## P63/mmc Ti2AlN(0001) on R3m BaTiO3(11-20)
r²SCAN+rVV10 results
minimum interfacial distance: 1.97 Å
interface dipole (ID): 1.32 eV

## TaS2(0001) (P63/mmc) grown on BaSe(100) (Fm-3m)
r²SCAN+rVV10 results
minimum interfacial distance: 3.26 Å
interface dipole (ID): 1.52 eV

## BaTiO3(100) (P4mm) grown on CuInSe2(110) (I-42d), fit 2
r²SCAN+rVV10 results
minimum interfacial distance: 2.11 Å

## Cu3Sn(001) (Pmmn) grown on SrBi2Ta2O9(110) (Cmc21)
r²SCAN+rVV10 results
minimum interfacial distance: 1.93 Å
interface dipole (ID): 0.354 eV

## Ti3AlC(100) (Pm-3m) grown on PbZrO3(001) (Pbam)
r²SCAN+rVV10 results
minimum interfacial distance: 1.95 Å
interface dipole (ID): 1.74 eV

## Co2MnAl(100) (Fm-3m) grown on Ca2PI(10-14) (R-3m)
r²SCAN+rVV10 results
minimum interfacial distance: 2.30 Å
interface dipole (ID): 1.79 eV

## RuAl(110) (Pm-3m) grown on SrTiO3(100) (Pm-3m)
r²SCAN+rVV10 results
minimum interfacial distance: 1.88 Å
interface dipole (ID): 0.687 eV

## Ti3Se4(10-10) (P63/m) grown on AgBr(110) (Fm-3m)
r²SCAN+rVV10 results
minimum interfacial distance: 2.59 Å
interface dipole (ID): -1.25 eV

## C(111) (Fd-3m) grown on PbS(100) (Fm-3m)
r²SCAN+rVV10 results
minimum interfacial distance: 1.85 Å

## P-6m2 MoP(10-10) on Fd-3m Si(111)
r²SCAN+rVV10 results
minimum interfacial distance: 2.26 Å
interface dipole (ID): 0.743 eV

## TaN(11-20) (P-62m) grown on InSbS3(001) (Pnma)
r²SCAN+rVV10 results
minimum interfacial distance: 2.24 Å

## Pt(100) (Fm-3m) grown on LiCl(100) (Fm-3m)
r²SCAN+rVV10 results
minimum interfacial distance: 2.59 Å
interface dipole (ID): 1.40 eV

## CrO2(100) (P42/mnm) grown on TiO2(100) (P42/mnm)
r²SCAN+rVV10 results
minimum interfacial distance: 1.92 Å
interface dipole (ID): -0.76 eV

## Na(100) (Im-3m) grown on BaZrO3(100) (Pm-3m)
r²SCAN+rVV10 results
minimum interfacial distance: 2.68 Å
interface dipole (ID): 0.747 eV

## HoHg(110) (Pm-3m) grown on RbLaS2(10-14) (R-3m)
r²SCAN+rVV10 results
minimum interfacial distance: 2.78 Å
interface dipole (ID): 1.60 eV

## Ti(10-10) (P63/mmc) grown on AgScO2(01-12) (R-3m)
r²SCAN+rVV10 results
minimum interfacial distance: 1.91 Å
interface dipole (ID): 0.724 eV

## Bi2Ir2O7(100) (Fd-3m) grown on CaHCl(001) (P4/nmm)
r²SCAN+rVV10 results
minimum interfacial distance: 3.25 Å
interface dipole (ID): -0.21 eV

## Fe2B(001) (I4/mcm) grown on SiO2(001) (P41212)
r²SCAN+rVV10 results
minimum interfacial distance: 1.40 Å
interface dipole (ID): -0.419 eV

## AuSn4(001) (Ccce) grown on CaF2(111) (Fm-3m)
r²SCAN+rVV10 results
minimum interfacial distance: 2.86 Å
interface dipole (ID): 0.62 eV

## HfB2(10-11) (P6/mmm) grown on Cu2ZnSiTe4(103) (I-42m)
r²SCAN+rVV10 results
minimum interfacial distance: 1.96 Å
interface dipole (ID): -0.229 eV

## P-421c Pd4Se(100) on F-43m AlAs(110)
r²SCAN+rVV10 results
minimum interfacial distance: 2.37 Å
interface dipole (ID): 0.05 eV

## Bi2Se3O10(11-1) (C2/c) grown on LiTaO3(11-20) (R3c)
r²SCAN+rVV10 results
minimum interfacial distance: 2.04 Å

## NbAs(001) (I41md) grown on Ru(0001) (P63/mmc), fit 2
r²SCAN+rVV10 results
minimum interfacial distance: 2.55 Å

## Pnma Ni2Ge(101) on I-42d AgInSe2(110)
r²SCAN+rVV10 results
minimum interfacial distance: 2.37 Å
interface dipole (ID): 0.122 eV

## NdHg(100) (Pm-3m) grown on CsCuO(110) (Cmcm)
r²SCAN+rVV10 results
minimum interfacial distance: 2.26 Å
interface dipole (ID): 2.63 eV

## TbMg(100) (Pm-3m) grown on Sc2Si2O7(110) (C2/m)
r²SCAN+rVV10 results
minimum interfacial distance: 2.25 Å
interface dipole (ID): -0.07 eV

## Fm-3m CoSi2(110) on Ia-3 Dy2O3(110)
r²SCAN+rVV10 results
minimum interfacial distance: 1.75 Å
interface dipole (ID): 3.07 eV

## Au(110) (Fm-3m) grown on AlWO4(20-1) (C2/m)
r²SCAN+rVV10 results
minimum interfacial distance: 2.18 Å
interface dipole (ID): -0.513 eV

## W2C(111) (Pbcn) grown on RbO(011) (Immm)
r²SCAN+rVV10 results
minimum interfacial distance: 1.77 Å
interface dipole (ID): 2.52 eV

## LiPd(10-10) (P-6m2) grown on PaAs2(001) (P4/nmm), fit 2
r²SCAN+rVV10 results
minimum interfacial distance: 2.61 Å

## Ta(110) (Im-3m) grown on CuInO2(01-12) (R-3m)
r²SCAN+rVV10 results
minimum interfacial distance: 2.04 Å
interface dipole (ID): 0.83 eV

## InSe(0001) (R3m) grown on Si(111) (Fd-3m)
r²SCAN+rVV10 results
minimum interfacial distance: 2.31 Å